DFT results

- TmWO4Cl (space group P-1): r²SCAN stiffness matrix element C44 32.0 GPa, stiffness matrix element C55 23.9 GPa, stiffness matrix element C66 44.9 GPa, stiffness matrix element C14 -4.0 GPa, stiffness matrix element C15 -6.7 GPa, stiffness matrix element C16 16.8 GPa
- C20H24Cl6Sn2 (space group P-1): r²SCAN+rVV10 average Bader volume of Sn 16.7 Å³, average Bader volume of C 10.0 Å³, average Bader volume of H 6.5 Å³, average Bader volume of Cl 33.1 Å³
- Ra2CuAmO6 (space group I4/mmm): HSE06 theoretical bandgap 1.77 eV
- Gd7ScNb8O32 (space group C2): r²SCAN G-modulus 59 GPa, Young's modulus 155 GPa
- bromophenylboronic acid (C6H6BBrO2) (space group P-1): r²SCAN+rVV10 per-atom electron population of the occupied O(2p) states 4.9, occupied O 2p band centre relative to the VBM -4.64 eV, per-atom electron population of the occupied Br(4p) states 5.0, occupied Br 4p band centre relative to the VBM -2.11 eV
- V3Mn6Zn2Cd (space group Cmmm): SevenNet-0 (machine-learned potential) (remark: doubtful: it relaxed to a cell whose proportions differ from the given one's by over 8%) highest zone-center phonon frequency of the computed cell 261.4 1/cm, formation energy referenced to the P4/mmm phases of VMn2Zn and VMn2Cd 23.90 meV per atom
- Mn2Co2Ir2GaSi (space group P-4m2): r²SCAN magnetization 1.06 T, spin polarisation P(E_F) 69 %
- La2MoN4 (space group P2_1/c): r²SCAN electron band mass 1.50 m₀
- GaCr2V2S8 (space group Imm2): r²SCAN with spin–orbit coupling spin magnetization μ₀M 0.44 T
- tellurium dioxide (TeO2) (space group Pnma): r²SCAN+rVV10 average Bader volume of Te 16.4 Å³, average Bader volume of O 13.0 Å³
- SrLaBi (space group P4/nmm): r²SCAN+rVV10 minimum La–La interatomic distance 3.41 Å, shortest Sr–Bi distance 3.47 Å
- C9H6S2 (space group P-1): r²SCAN+rVV10 Pugh's ratio B/G 1.83, v_l 3.71 km/s, transverse speed of sound 2.09 km/s, v_m 2.32 km/s, Θ_D 310 K, κ_ph,min 0.88 W/m-K
- Nb2WMo2 (space group Cmcm): r²SCAN average volume per atom 16.5 Å³/atom
- HfTiRuRh (space group P4mm): r²SCAN DOS(E_F) 0.67 per eV per atom
- amorphous Si3N4, I on N's site, mean over sites: r²SCAN (remark: the same calculation in HSE06 failed its lab check in oxides; a learned potential made the glass) charge-state transition level (2+/+) referenced to the VBM 1.02 eV, charge-state transition level (+/0) referenced to the VBM 0.64 eV, charge-state transition level (0/-) referenced to the VBM 2.11 eV, charge-state transition level (2+/0) referenced to the VBM 0.83 eV
- Zn3Ga2Al (space group P63/mmc): r²SCAN imaginary part of the dielectric constant due to interband transitions at 0.5 eV 216, imaginary part of the dielectric constant due to interband transitions at 0.75 eV 207, imaginary part of the dielectric constant due to interband transitions at 1 eV 107, imaginary part of the dielectric constant due to interband transitions at 1.25 eV 65, imaginary part of the dielectric constant due to interband transitions at 1.5 eV 31, imaginary part of the dielectric constant due to interband transitions at 2 eV 10
- MgAg4Al2 (space group R-3m): r²SCAN ΔE_f -0.04 eV/atom
- BaWTeO5F2 (space group P2_1/c): r²SCAN V_zz(Te) -49.3 ×10²¹ V/m², quadrupole asymmetry parameter for tellurium 0.02
- ordered Nb2Al0.5Ga0.5 (space group Cmmm): PBEsol ΔE_f -0.19 eV/atom
- KLaSe2 (space group P6_3/mmc): r²SCAN+rVV10 shifted to the HSE06 gap refractive index for 589 nm light polarised normal to the c axis 2.44, refractive index along the c axis at 589 nm 2.29
- ordered In0.75Al0.25P (space group P-43m), hole-type charge carriers: HSE06 with spin–orbit coupling thermopower S with 1e+18 carriers/cm³ at 900 K 713 uV/K, thermopower S with 1e+19 carriers/cm³ at 900 K 515 uV/K, thermopower S with 1e+20 carriers/cm³ at 900 K 319 uV/K, thermopower S with 1e+21 carriers/cm³ at 900 K 139 uV/K
- barium hexafluorozirconate (BaZrF6) (space group Cmme): r²SCAN (remark: has imaginary modes) maximum phonon wavenumber 595 1/cm, highest zone-center longitudinal optical phonon frequency 594 1/cm
- NiCu3Al (space group I4mm): PBEsol lowest zone-centre optic mode frequency (negative when imaginary) 148.5 1/cm
- ZrRh3(110) [Pm-3m]/ScAl3N4(010) [Cm] [wurtzite (11-20)] interface: r²SCAN+rVV10 shortest interatomic distance across the interface 2.08 Å, dipole potential step across the interface 0.95 eV